According to r²SCAN, InNbF3 [Pm-3m, #221] has a unit cell volume of 79.15 Å³ and a number of atoms in the cell of 5.